First-principles data

Within isotropic Eliashberg theory in r2SCAN, hexagonal LaPd2Ga3 [P6/mmm] is found to have a superconducting temperature by isotropic Eliashberg theory in r2SCAN, with any correction for spin-orbit coupling of 1.2 K. cubic Ca2Pd6Be [Fm-3m] was studied in isotropic Eliashberg theory in r2SCAN, where its superconducting temperature by isotropic Eliashberg theory in r2SCAN, with any correction for spin-orbit coupling equals 0.0 K. monoclinic Nb2V2C3 [C2/m] was studied in isotropic Eliashberg theory in r2SCAN, where its superconducting temperature by isotropic Eliashberg theory in r2SCAN, with any correction for spin-orbit coupling equals 1.1 K.